We ran r2SCAN on K₂Ge₂Si₂O₇ (P3̄m1) and found that its theoretical density is 3.39 g/cm³, its energy above the lowest-energy combination of other phases is -33 meV/atom and its E_coh is 5.35 eV/atom.

When LaZn (Pm3̄m) ((110) in-plane biaxial strain of -1%) is calculated with PBEsol, the electronic density of states near the Fermi level (within about 0.2 eV) is 0.993 states/eV per atom, the average electron speed at the Fermi level is 4.482 10⁵ m/s, the direction-averaged Drude plasma frequency is 5.154 eV, the (ρλ)_avg over directions is 10.49 10⁻¹⁶ Ω m², the total energy per atom referenced to zero strain is 1.719 meV/atom and the mean in-plane stress σ_∥ (positive = tensile) is -1.140 GPa.

When Ni₂GeTe (P3m1) is calculated with r2SCAN, the ΔH_f is 0.00 eV/atom.

We ran r2SCAN on UFe₂As₂ (I4/mmm) and found that its net spin moment is 1.62 μB/atom.

We ran PBEsol on HgZn₂S₃ (P3m1) (remark: doubtful) and found that its average high-frequency dielectric constant is 7.735, its mean κ_lat (T = 300 K) is 2.563 W/m-K, its κ_L perpendicular to c at 300 K is 3.149 W/m-K, its c-axis phonon thermal conductivity κ_ph at T = 300 K is 1.391 W/m-K, its isotopically pure lattice thermal conductivity κ_pure at 300 K, averaged over x, y and z is 2.641 W/m-K and its directionally averaged long-wavelength refractive index is 2.781.

We ran strained cells' stresses (r2SCAN) on BePdS₂ (P4₂/mmc) (temperature: 300, bands: hse06, carriers: holes, doping: 19) and found that its longitudinal modulus M passed to AMSET is 151 GPa.

We ran r2SCAN+rVV10 on HfTiTe (P4/nmm) and found that its ΔH_f is -0.56 eV/atom.

We ran vdW-DF3-opt2 on LaHBr (R-3m) and found that its net spin moment is 0.00 μB/atom.

When LuTe3 (Cmcm) is calculated with r2SCAN+rVV10, the theoretical density is 7.96 g/cm³, the energy above the lowest-energy combination of other phases is 30 meV/atom, the E_coh is 3.96 eV/atom and the total density of states (TDOS) at E_F is 0.20 per eV per atom.

We ran r2SCAN+rVV10 on neodymium oxycyanamide (Nd₂O₂(CN₂)) (P3̄m1) and found that its ΔH_f is -2.31 eV/atom.

We ran PBEsol on LiCaAl₂Si₂ (P6₃/mmc) and found that its mean atomic volume is 19.8 Å^3/atom.

When diamond cubic elemental silicon (Fd3̄m) is calculated with PBEsol, the Hill-averaged Poisson ratio is 0.231, the empirically estimated Vickers hardness is 9.305 GPa, the polycrystalline P-wave velocity is 8.696 km/s, the polycrystalline transverse sound velocity is 5.145 km/s and the Θ_D (elastic) is 624.8 K. As measured, it has a Poisson's ratio of 0.28 (cubic), a Knoop hardness of 1150 kgf/mm² (diamond, 300 K), a longitudinal speed of sound of 9 km/s (anisotropic), a transverse speed of sound of 5420 m/s, or 5.42 km/s (average value) and a Debye temperature of 645 K (diamond, 300 K).